Computed values

Q: What does HSE06 with spin–orbit coupling give for Al0.3125Ga0.6875As0.625P0.375/AlAs1−xPx (x = 0.75), pseudomorphic on AlAs0.25P0.75(001)?
A: The CBM of AlAs0.25P0.75 relative to Al0.3125Ga0.6875As0.625P0.375 is -0.437 eV, the VBM of Al0.3125Ga0.6875As0.625P0.375 relative to AlAs0.25P0.75 is 0.652 eV, the computed band gap E_g of Al0.3125Ga0.6875As0.625P0.375 is 1.898 eV and the computed band gap E_g of AlAs0.25P0.75 is 2.113 eV.

Task: estimate the DFT-HSE06 result for Rb2AgTlF6 in C2/m.
Answer: computed smallest direct gap 2.690 eV

Task: estimate the HSEsol+SOC result for KGeTe3(001) surface in P-1 (13.0 Å film).
Answer: computed smallest direct gap 0.976 eV

Q: What does DFT-r2SCAN give for Y5CuS4 in C2/m?
A: The intraband plasma frequency is 2.50 eV, the Fermi velocity v_F (rms) is 3.44 ×10⁵ m/s, the resistivity–mean free path product (ρλ) is 29.0 ×10⁻¹⁶ Ω m², the minimum plasma frequency is 2.16 eV, the maximum Drude plasma frequency is 2.81 eV and the resistivity scaling figure of merit ρλ for the best axis is 24.1 ×10⁻¹⁶ Ω m².

Task: estimate the r²SCAN with HSE06 band edges result for C49-TiSi2 deposited on AlSb(001) (remark: this method failed a lab check: a barrier's change between two contacts on one III–V crystal; this method failed a lab check: a barrier's change between two nitrides or other such compounds on Si or Ge).
Answer: Φ_Bn 0.885 eV and Φ_Bp 0.686 eV

Q: What does DFT-r2SCAN give for BaCd2C3N6 in C2/m?
A: The hole effective mass (harmonic mean over directions) is 0.973 m_0 and the ΔE_mix vs. R-3m CdCN2 and R-3m BaCN2 is 12.55 meV per atom.

Q: What does r²SCAN+D4 give for neutral interstitial H (H_i) in Ga9NAs8 in P31m (36-atom cell) (remark: doubtful: the moment doesn't fit the electron count, so bands are partly filled on this k-mesh)?
A: The total spin moment m_s of the cell is 0.875 μ_B and the maximum atom-resolved spin moment is 0.116 μ_B.

Task: estimate the r²SCAN+U result for Fe2TiO5 in C2/c (at 300 K).
Answer: size of cubic forces relative to harmonic forces in per cent for classical thermal motion 15, percent of heat-carrying phonon scattering due to four-phonon processes 11 and coherences' conductivity κ_C as a percentage of total lattice thermal conductivity 15

Task: estimate the DFT-r2SCAN result for CaAc2ZrO6 in P21/c.
Answer: V_zz at the Ca nucleus 0.61 ×10²¹ V/m², Ca quadrupolar asymmetry parameter η_Q 0.50, size of the Ca NMR quadrupolar coupling C_Q 0.602 MHz, frequency of the uppermost Ca NQR line 0.126 MHz, V_zz at the Ac nucleus -28.3 ×10²¹ V/m² and Ac quadrupolar asymmetry parameter η_Q 0.23

Q: What does r²SCAN shifted to the HSE06 gap with spin–orbit coupling give for ordered Ba0.75Sr0.25Po in Cmmm?
A: The a-axis refractive index at 589 nm is 3.12, the index of refraction for b-polarized light (589 nm) is 3.10 and the c-axis refractive index at 589 nm is 3.11.

Task: estimate the DFT-r2SCAN result for BaSr2UO6 in Pc.
Answer: energy above hull (E_hull) 11 meV per atom, cohesive energy E_c 6.15 eV/atom, crystallographic density D_x 6.38 g cm⁻³ and energy of formation including the spin-orbit interaction -3.366 eV/atom

Task: estimate the DFT-r2SCAN result for SrGeOS in Pbcm.
Answer: r²SCAN energy gap without spin-orbit interaction 2.53 eV

Task: estimate the DFT-HSE06 result for interstitial Cu (Cu_i) in amorphous O66.67Te33.33 (remark: this method missed its lab check; a learned potential made the glass).
Answer: standard deviation of the site distribution of vertical levels for the +2 to +1 transition, referenced to the valence band top 0.27 eV, standard deviation of the site distribution of vertical levels for the +1 to +2 transition, referenced to the valence band top 0.21 eV, standard deviation of the site distribution of vertical levels for the 0 to +1 transition, referenced to the valence band top 0.45 eV, standard deviation of the site distribution of vertical levels for the 0 to -1 transition, referenced to the valence band top 0.49 eV and standard deviation of the site distribution of vertical levels for the -1 to 0 transition, referenced to the valence band top 0.33 eV

Task: estimate the DFT-HSE06 result for RuSi4P4(101) surface in P1 (top layer Si, then P, from the bulk band edges).
Answer: VBM depth below vacuum 5.9 eV

Task: estimate the r²SCAN+rVV10 and r²SCAN result for SnHPO3 in Cc.
Answer: highest thickness-shear piezoelectric coupling K² 9.2 %, maximum effective transverse piezoelectric coefficient e_31,f 0.61 C m⁻² and maximum piezoelectric energy-harvesting figure of merit (FOM) 4.5 GPa

Q: What does r²SCAN+U+rVV10 give for CsCrCl3 in C2/c (at 300 K)?
A: The median phonon group velocity (heat-carrying modes, κ_max direction) is 1.6 km/s and the median relaxation time of heat-carrying phonons along the highest-κ direction is 2.2 ps.

Task: estimate the DFT (LDA) result for C12H12S4 in P21/c (at 2 GPa).
Answer: effective mass of electrons 4.48 m_0

Task: estimate the DFT-r2SCAN result for RbBF4 in Pnma.
Answer: energy above hull (E_hull) 0.0 meV per atom, cohesive energy E_c 5.00 eV/atom and crystallographic density D_x 3.15 g cm⁻³

Task: estimate the DFT-PBEsol result for anti-ThCr2Si2-type La2BiO2 (remark: without LO-TO splitting).
Answer: highest phonon wavenumber at q = 0 (without LO–TO splitting) 434 cm-1

Q: What does DFT-r2SCAN give for InGa5B2P8 in R3m (-0.8% uniaxial strain along [0001])?
A: The strain energy per atom is 0.797 meV per atom and the uniaxial stress (tension positive) is -1.668 GPa.

Task: estimate the DFT-PBEsol result for BaLaAuS3 in Cmcm (remark: without LO-TO splitting).
Answer: highest phonon wavenumber at q = 0 (without LO–TO splitting) 277 cm-1

Q: What does GW (G0W0@r²SCAN) give for Cd5Be3S7Te in Cm?
A: The computed smallest direct gap is 2.596 eV and the median energy of optical excitations is 7.120 eV.

Q: What does GW (G0W0@PBEsol) give for BaTa2Se2S4 in Cm (at 1 GPa)?
A: The computed E_gap is 1.9 eV.

Q: What does DFT-r2SCAN give for CoNi2InN in P4/mmm?
A: The μ_Co is 1.15 μ_B, the μ_Ni is 0.04 μ_B and the μ_N is 0.09 μ_B.